Calculations on electron carriers in BaAg2SiSeS3 (space group P1) with HSE06 with spin–orbit coupling yield a thermopower S with 1e+18 carriers/cm³ at room temperature of -328 uV/K, a thermopower S with 1e+19 carriers/cm³ at room temperature of -148 uV/K and a thermopower S with 1e+20 carriers/cm³ at room temperature of -45 uV/K.

With r2SCAN, we obtain for NaAg4Br5 (space group I4/mmm) (on the lattice of NaAg4Cl5) a frequency of the lowest Γ-point optical mode (negative values denote imaginary frequencies) of 14.72 1/cm, a mean high-frequency relative permittivity of 5.087, a directionally averaged long-wavelength refractive index of 2.255 and a signed birefringence (nε − nω) of -0.035.

Calculations on BaCoZnP (space group P4/nmm) with r2SCAN+rVV10 yield a DOS at the Fermi level of 0.48 per eV per atom.

With DD-RSH-CAM, we obtain for N vacancy in GaAl3N4 (space group Pmn21) (site 4b at 0.24 0.66 0.38) a (0/−) thermodynamic transition level above the valence band edge of 5.01 eV, a (0/−) thermodynamic transition level below the conduction band edge of 0.73 eV, a (−/2−) thermodynamic transition level above the valence band edge of 5.70 eV and a (−/2−) thermodynamic transition level below the conduction band edge of 0.03 eV.

With r2SCAN+rVV10, we obtain for a nanosheet of CoSeBr (space group Pmmn) (2 layers) an energy of cleavage of 0.30 J/m².

With r2SCAN with spin–orbit coupling, we obtain for Pd5SnSi (space group P4/mmm) (remark: The undoped crystal's own electrons and holes change the coefficient by 10 μV/K or more up to 10²⁰ per cm³ at 300 K, up to 10²¹ at 600 K and up to 10²¹ at 900 K, and the second set's often at heavier doping and lower temperature too. Those values hang on the overlap, and on giving electrons and holes the same relaxation time) an intrinsic Saa(300 K) of 4 uV/K, an intrinsic Saa(600 K) of 7 uV/K, an intrinsic Saa(900 K) of 9 uV/K, an undoped c-axis Seebeck coefficient at room temperature of 3 uV/K, an undoped c-axis Seebeck coefficient at 600 K of 6 uV/K and an undoped c-axis Seebeck coefficient at 900 K of 8 uV/K.

With r2SCAN, we obtain for Pb2V2O7 (space group P21/c) an average electron effective mass of 5.30 m0.

With HSE06, we obtain for AgInF5 (space group Immm) a calculated band gap of 2.67 eV.

Calculations on Gd2MgCoO6 (space group R-3) with r2SCAN+U yield a conduction-band effective mass parallel to the ab plane of 11 m0.

Calculations on BiSc2AlTe5 (space group Pm) with r2SCAN+rVV10 yield a calculated min. direct gap of 0.17 eV.

With r2SCAN, we obtain for VNiSi (space group Pnma) an enthalpy of formation of -0.62 eV per atom.

With r2SCAN+rVV10 shifted to the HSE06 gap, we obtain for CsPbAsCl6 (space group P312) a refractive index in the long-wavelength limit of 1.89, an electronic dielectric constant of 3.58, an index of refraction at 589 nm of 1.96, a Δn (long-wavelength limit) of 0.029, a birefringence value (Δn) at λ = 589 nm of 0.035 and an Abbe's number of 17.

With r2SCAN, we obtain for La3AgSnS7(10-10) surface (space group P63) (terminated by half a plane of Ag, with 2 S beneath) a tensile surface stress τ averaged over in-plane directions of 0.8 N/m.

With r2SCAN, we obtain for YPtGa3 (space group I4mm) a shear modulus G of 33.4 GPa, a modulus of elasticity in tension of 90.6 GPa, a Poisson coefficient of 0.36, a density of 8.74 g/cm^3, a bulk modulus of elasticity of 103 GPa and a Ranganathan–Ostoja-Starzewski anisotropy index of 0.26.

With r2SCAN, we obtain for the (321) surface of FeSi-type RuSi (space group P213) (remark: may be polar) a surface energy σ of 2.54 J/m².

Calculations on WMoTiC3 (space group P-6) with r2SCAN yield a frequency of the lowest Γ-point optical mode (negative values denote imaginary frequencies) of 154.1 1/cm.